Computed values

compound; space group; functional; result
ZnCN3H6I3; P1; r2SCAN+rVV10; "second-order elastic constant C24 1.7 GPa; second-order elastic constant C25 -2.5 GPa; second-order elastic constant C26 0.7 GPa; second-order elastic constant C34 0.9 GPa; second-order elastic constant C35 -3.5 GPa; second-order elastic constant C36 -0.8 GPa"
orthorhombic AlZr5; Cmmm; r2SCAN; "second-order elastic constant C44 41.6 GPa; second-order elastic constant C55 67.0 GPa; second-order elastic constant C66 42.1 GPa"
monoclinic CdNa2O8S2; C2/c; r2SCAN; "second-order elastic constant C44 31.3 GPa; second-order elastic constant C55 21.1 GPa; second-order elastic constant C66 36.5 GPa; second-order elastic constant C15 15.6 GPa; second-order elastic constant C25 2.0 GPa; second-order elastic constant C35 5.2 GPa"
monoclinic ordered Hf0.5Ti0.5Se2; P2/m; r2SCAN+rVV10; "second-order elastic constant C44 49.1 GPa; second-order elastic constant C55 12.4 GPa; second-order elastic constant C66 12.3 GPa; second-order elastic constant C15 -0.2 GPa; second-order elastic constant C25 -3.6 GPa; second-order elastic constant C35 3.4 GPa"
YNiIr2Si2; Imma; r2SCAN; "second-order elastic constant C11 405 GPa; second-order elastic constant C12 129 GPa; second-order elastic constant C13 145 GPa; second-order elastic constant C22 313 GPa; second-order elastic constant C23 90.4 GPa; second-order elastic constant C33 375 GPa"
Bi2Se3; P21/m; r2SCAN+rVV10; "second-order elastic constant C44 25.4 GPa; second-order elastic constant C55 14.9 GPa; second-order elastic constant C66 11.7 GPa; second-order elastic constant C15 6.3 GPa; second-order elastic constant C25 -1.0 GPa; second-order elastic constant C35 8.7 GPa"
monoclinic CaS2Se2Y2; P2/m; r2SCAN+rVV10; "second-order elastic constant C44 32.7 GPa; second-order elastic constant C55 35.7 GPa; second-order elastic constant C66 39.3 GPa; second-order elastic constant C15 -12.0 GPa; second-order elastic constant C25 7.9 GPa; second-order elastic constant C35 -5.1 GPa"
tetragonal In5ScTi4; P4/mmm; r2SCAN; "second-order elastic constant C11 178 GPa; second-order elastic constant C12 43.1 GPa; second-order elastic constant C13 60.9 GPa; second-order elastic constant C33 146 GPa; second-order elastic constant C44 75.8 GPa; second-order elastic constant C66 41.7 GPa"
In2S3; Imm2; r2SCAN+rVV10; "second-order elastic constant C44 20.4 GPa; second-order elastic constant C55 23.6 GPa; second-order elastic constant C66 5.7 GPa"
monoclinic Bi2O16Te2W3; C2/c; r2SCAN; "second-order elastic constant C44 51.9 GPa; second-order elastic constant C55 40.5 GPa; second-order elastic constant C66 47.4 GPa; second-order elastic constant C15 -1.3 GPa; second-order elastic constant C25 15.6 GPa; second-order elastic constant C35 8.8 GPa"
tetragonal C2NZr3; I4/mmm; r2SCAN; "second-order elastic constant C11 482 GPa; second-order elastic constant C12 133 GPa; second-order elastic constant C13 112 GPa; second-order elastic constant C33 509 GPa; second-order elastic constant C44 176 GPa; second-order elastic constant C66 197 GPa"
rhombohedral B6In4O15; R3; r2SCAN; "second-order elastic constant C11 88.2 GPa; second-order elastic constant C12 37.7 GPa; second-order elastic constant C13 72.1 GPa; second-order elastic constant C33 218 GPa; second-order elastic constant C44 58.1 GPa; second-order elastic constant C14 -14.0 GPa"
monoclinic Te5Zr; Cm; r2SCAN+rVV10 and r2SCAN; second-order elastic constant C46 0.3 GPa
Co7Al3; C2/m; r2SCAN; "second-order elastic constant C44 76.2 GPa; second-order elastic constant C55 124 GPa; second-order elastic constant C66 140 GPa; second-order elastic constant C15 49.1 GPa; second-order elastic constant C25 -23.7 GPa; second-order elastic constant C35 -16.2 GPa"
orthorhombic Li2CrO4·2H2O; P212121; r2SCAN; "second-order elastic constant C44 21.7 GPa; second-order elastic constant C55 12.4 GPa; second-order elastic constant C66 20.1 GPa"
orthorhombic Al4Ca2CuPd; Amm2; r2SCAN; "second-order elastic constant C44 41.7 GPa; second-order elastic constant C55 37.7 GPa; second-order elastic constant C66 73.7 GPa"